Computed values

orthorhombic TiVO4 (space group Cmmm) was studied in LDA, where its magnetic moment equals 1.00 μB/formula unit.

tetragonal La2NiIr4Ga3 (space group P-4m2) was studied in r2SCAN, where its total spin moment per formula unit equals 1.02 μB.

Within r2SCAN, cubic UCo (space group Pm-3m) is found to have a total spin moment of 1.6 μB/formula unit.

Within r2SCAN+U, monoclinic Li17Mn7SeO25 (space group C2) (remark: the magnetic order is undecided) is found to have a net magnetic moment of 22.0 μB per formula unit.

tetragonal TaMnPd6 (space group P4/mmm) was studied in PBEsol, where its net moment equals 4.51 μB/formula unit.

Within r2SCAN+U, Li2Cr3WO8 (space group Cc) (remark: the magnetic order is undecided) is found to have a total spin moment per formula unit of 4.00 μB.

Within r2SCAN+rVV10, trigonal SrBi2O6 (space group P-31m) is found to have a total magnetic moment per formula unit of 0.00 μB.

orthorhombic CoNiAg14 (space group Cmmm) was studied in mBEEF (remark: another spin order may be lower), where its magnetic moment per formula unit equals 1.86 μB.

Within PBEsol+SOC, tetragonal Fe6AlSi (space group P4/mmm) is found to have a total spin moment per formula unit of 13.32 μB.

Within HSE06, rhombohedral Ba2CdWO6 (space group R-3) is found to have a total magnetization per formula unit of 0.00 Bohr magnetons.

hexagonal Mg6MnGa2 (space group P-62m) was studied in MS1 (remark: not the ground state), where its net moment equals 3.59 μB/formula unit.

hexagonal UCo3Be2 (space group P6/mmm) was studied in r2SCAN, where its net moment per formula unit equals 0.09 μB.